First-principles data

LiNiH₂ (No. 123) | DFT (PBE) (remark: doubtful) | orientation-averaged linear thermal expansion coefficient α_L(300 K) 31.57 ×10⁻⁶ K⁻¹ | mode-averaged Grüneisen parameter at T = 300 K 2.660 | constant-pressure heat capacity at 300 K 63.88 J/(mol K) | absolute entropy at 298.15 K 52.44 J/(mol K)
TiRe (No. 221) | DFT (PBEsol) | orientation-averaged linear thermal expansion coefficient α_L(300 K) 6.249 ×10⁻⁶ K⁻¹ | mode-averaged Grüneisen parameter at T = 300 K 1.768 | constant-pressure heat capacity at 300 K 47.24 J/(mol K) | absolute entropy at 298.15 K 59.06 J/(mol K)
CsCl-type YZn | DFT (PBEsol) | orientation-averaged linear thermal expansion coefficient α_L(300 K) 12.02 ×10⁻⁶ K⁻¹ | mode-averaged Grüneisen parameter at T = 300 K 1.258 | constant-pressure heat capacity at 300 K 50.62 J/(mol K) | absolute entropy at 298.15 K 84.08 J/(mol K)
BaZn (R-3m) | PET-OMAD-S (machine-learned potential) | orientation-averaged linear thermal expansion coefficient α_L(300 K) 22.45 ×10⁻⁶ K⁻¹ | mode-averaged Grüneisen parameter at T = 300 K 1.221 | constant-pressure heat capacity at 300 K 50.58 J/(mol K) | absolute entropy at 298.15 K 106.16 J/(mol K)